First-principles data

SrTi(PO4)2 (C2/c), at 300 K by r2SCAN meta-GGA => force from third-order IFCs as % of that from second-order IFCs at classical thermal displacements 14, Γ_4ph as a percentage of Γ_total for heat-carrying phonons 9, wave-like tunneling share of κ_L in percent 16
Sc2Te3 (P-31c), at 300 K by r2SCAN+rVV10 => force from third-order IFCs as % of that from second-order IFCs at classical thermal displacements 19, Γ_4ph as a percentage of Γ_total for heat-carrying phonons 4
ordered Hf0.875Ti0.125O2 (P1, #1), at a temperature of 300 K by r2SCAN meta-GGA => force from third-order IFCs as % of that from second-order IFCs at classical thermal displacements 12, Γ_4ph as a percentage of Γ_total for heat-carrying phonons 8, wave-like tunneling share of κ_L in percent 14
Sr3MgIrO6 (R-3c, #167), at a temperature of 300 K by r2SCAN meta-GGA => force from third-order IFCs as % of that from second-order IFCs at classical thermal displacements 15, Γ_4ph as a percentage of Γ_total for heat-carrying phonons 4, wave-like tunneling share of κ_L in percent 12